First-principles data

* VAl10 [#227]: r²SCAN isochoric molar heat capacity at 50 K 34 J/(mol K), isochoric molar heat capacity at 100 K 118 J/(mol K), isochoric molar heat capacity at 200 K 210 J/(mol K), isochoric molar heat capacity at 298 K 242 J/(mol K), isochoric molar heat capacity at 600 K 265 J/(mol K), isochoric molar heat capacity at 1000 K 271 J/(mol K)
* Nb2Se9 [P-1]: r²SCAN+rVV10 isochoric molar heat capacity at 50 K 90 J/(mol K), isochoric molar heat capacity at 100 K 175 J/(mol K), isochoric molar heat capacity at 200 K 239 J/(mol K), isochoric molar heat capacity at 298 K 257 J/(mol K), isochoric molar heat capacity at 600 K 270 J/(mol K), isochoric molar heat capacity at 1000 K 273 J/(mol K)
* K3Tl5Br8 [#166]: r²SCAN+rVV10 isochoric molar heat capacity at 50 K 282 J/(mol K), isochoric molar heat capacity at 100 K 362 J/(mol K), isochoric molar heat capacity at 200 K 389 J/(mol K), isochoric molar heat capacity at 298 K 394 J/(mol K), isochoric molar heat capacity at 600 K 398 J/(mol K), isochoric molar heat capacity at 1000 K 398 J/(mol K)
* Ba3Er4O9 [R32]: r²SCAN isochoric molar heat capacity at 50 K 96 J/(mol K), isochoric molar heat capacity at 100 K 194 J/(mol K), isochoric molar heat capacity at 200 K 298 J/(mol K), isochoric molar heat capacity at 298 K 342 J/(mol K), isochoric molar heat capacity at 600 K 382 J/(mol K), isochoric molar heat capacity at 1000 K 394 J/(mol K)
* Hf4C3 [R-3m]: r²SCAN isochoric molar heat capacity at 50 K 30.1 J/(mol K), isochoric molar heat capacity at 100 K 71.4 J/(mol K), isochoric molar heat capacity at 200 K 112.7 J/(mol K), isochoric molar heat capacity at 298 K 137.2 J/(mol K), isochoric molar heat capacity at 600 K 163.1 J/(mol K), isochoric molar heat capacity at 1000 K 170.1 J/(mol K)
* BaDyCuTe3 [Cmcm]: r²SCAN+rVV10 isochoric molar heat capacity at 50 K 82.2 J/(mol K), isochoric molar heat capacity at 100 K 125.4 J/(mol K), isochoric molar heat capacity at 200 K 142.8 J/(mol K), isochoric molar heat capacity at 298 K 146.4 J/(mol K), isochoric molar heat capacity at 600 K 148.8 J/(mol K), isochoric molar heat capacity at 1000 K 149.4 J/(mol K)
* PbB5O7F3 [#36]: r²SCAN isochoric molar heat capacity at 50 K 46 J/(mol K), isochoric molar heat capacity at 100 K 91 J/(mol K), isochoric molar heat capacity at 200 K 165 J/(mol K), isochoric molar heat capacity at 298 K 222 J/(mol K), isochoric molar heat capacity at 600 K 323 J/(mol K), isochoric molar heat capacity at 1000 K 366 J/(mol K)
* CrZrTaO6 [#102]: r²SCAN+U isochoric molar heat capacity at 50 K 19.8 J/(mol K), isochoric molar heat capacity at 100 K 60.3 J/(mol K), isochoric molar heat capacity at 200 K 129.6 J/(mol K), isochoric molar heat capacity at 298 K 167.4 J/(mol K), isochoric molar heat capacity at 600 K 207.0 J/(mol K), isochoric molar heat capacity at 1000 K 217.8 J/(mol K)
* AgCuIn2S4 [#82]: r²SCAN isochoric molar heat capacity at 50 K 68.8 J/(mol K), isochoric molar heat capacity at 100 K 119.2 J/(mol K), isochoric molar heat capacity at 200 K 168.0 J/(mol K), isochoric molar heat capacity at 298 K 184.0 J/(mol K), isochoric molar heat capacity at 600 K 195.2 J/(mol K), isochoric molar heat capacity at 1000 K 198.4 J/(mol K)
* C8H12Br4 [#14]: r²SCAN+rVV10 isochoric molar heat capacity at 50 K 84 J/(mol K), isochoric molar heat capacity at 100 K 127 J/(mol K), isochoric molar heat capacity at 200 K 178 J/(mol K), isochoric molar heat capacity at 298 K 230 J/(mol K), isochoric molar heat capacity at 600 K 370 J/(mol K), isochoric molar heat capacity at 1000 K 463 J/(mol K)
* TiRu7O16 [Immm]: r²SCAN isochoric molar heat capacity at 50 K 38 J/(mol K), isochoric molar heat capacity at 100 K 142 J/(mol K), isochoric molar heat capacity at 200 K 331 J/(mol K), isochoric molar heat capacity at 298 K 439 J/(mol K), isochoric molar heat capacity at 600 K 550 J/(mol K), isochoric molar heat capacity at 1000 K 581 J/(mol K)
* KCaBe2(BO3)2F [#163]: r²SCAN isochoric molar heat capacity at 50 K 25 J/(mol K), isochoric molar heat capacity at 100 K 78 J/(mol K), isochoric molar heat capacity at 200 K 153 J/(mol K), isochoric molar heat capacity at 298 K 202 J/(mol K), isochoric molar heat capacity at 600 K 274 J/(mol K), isochoric molar heat capacity at 1000 K 303 J/(mol K)